DFT results

With r²SCAN, we obtain for CNbTa₃ (space group C2/m, no. 12) a shear modulus μ of 84.6 GPa, a Young modulus of 225 GPa, a Poisson's ratio σ of 0.33, a theoretical density of 13.8 g/cm3, an inverse volume compressibility of 218 GPa and a universal anisotropic index of 0.55. With DFT-LDA, we obtain for Cu₂GeHgSSe₃ (space group Cm, no. 8) (under an applied pressure of 2 GPa) a volume of 20.9 A^3/atom. Calculations on Y2CoWO6 (space group R-3) (spins alternating (10-11) planes) with r²SCAN yield a maximum local spin moment of 2.046 μ_B. With r²SCAN+rVV10, we obtain for a WTe₂/SnS van der Waals heterostructure an interlayer binding energy of 19.23 meV Å⁻², an interlayer distance of 3.59 Å and an interface dipole of -0.10 eV. With r²SCAN, we obtain for AuRhS₂ (space group R3̄m, no. 166) (temp. 600 K) a median mean free path (MFP) of heat-conducting phonons of 34 nm, a thermal-conductivity-weighted median phonon group velocity of 2.8 km/s and a κ-weighted median phonon relaxation time of 12 ps. With r²SCAN+rVV10, we obtain for As₂Cl₈Rb (space group C2/m, no. 12) a volume of 29.9 A^3/atom. Calculations on CuPS₄ (space group C2/c, no. 15) with r²SCAN+rVV10 (remark: without LO-TO splitting) yield an ω_max(Γ) of 611 cm^-1. With r²SCAN+SOC, we obtain for GeNbSi₅Ti₂ (space group C2, no. 5) a volume of 14.5 A^3/atom. With DFT-LDA, we obtain for MoRb₄S₄ (space group P4̄3m, no. 215) a magnetization M of 0.22 μ_B/atom. Calculations on a free-standing 2D crystal of HSe₂Ta (space group R3m, no. 160) (thickness of 2 layers) with DFT-LDA yield an E_vac − E_CBM of 4.00 eV. Calculations on orthorhombic gadolinium manganite (temp. 300 K) with r²SCAN+U yield a median mean free path (MFP) of heat-conducting phonons of 37 nm, a thermal-conductivity-weighted median phonon group velocity of 2.8 km/s and a κ-weighted median phonon relaxation time of 12 ps. Calculations on LaNiAuSn2 (space group P4/nmm) with r²SCAN yield an electric field gradient (EFG) Vzz at lanthanum nuclei of 1.98 ×10²¹ V/m², a ηQ(La) of 0.00, a La quadrupolar coupling magnitude of 9.88 MHz, a highest ν_NQR(La) of 2.12 MHz, an electric field gradient (EFG) Vzz at nickel nuclei of -1.30 ×10²¹ V/m² and a ηQ(Ni) of 0.00. Calculations on Au₂Sb₄Sr₃Zn₂ (space group P3̄m1, no. 164) with r²SCAN+rVV10 yield a n(Sb 5p) per atom summed over filled states of 4.6 and an occupied Sb 5p band center relative to the Fermi level of -2.92 eV. With r²SCAN+rVV10, we obtain for BCuTa (space group Cmcm, no. 63) (under an applied pressure of 8 GPa) a volume of 11.0 A^3/atom. Calculations on Ga₃La₃Zn₈ (space group C2/m, no. 12) with r²SCAN yield a La 5d partial density of states at the Fermi level per eV per La atom of 0.76, a La 4f partial density of states at the Fermi level per eV per La atom of 0.094, a Zn 3d partial density of states at the Fermi level per eV per Zn atom of 0.008, a Ga 4s partial density of states at the Fermi level per eV per Ga atom of 0.030 and a Ga 4p partial density of states at the Fermi level per eV per Ga atom of 0.28. Calculations on Mn₄S₂Se₃ (space group C2/m, no. 12) with r²SCAN yield an elastic modulus c11 of 88.8 GPa, an elastic modulus c12 of 36.8 GPa, an elastic modulus c13 of 35.1 GPa, an elastic modulus c22 of 115 GPa, an elastic modulus c23 of 31.8 GPa and an elastic modulus c33 of 116 GPa.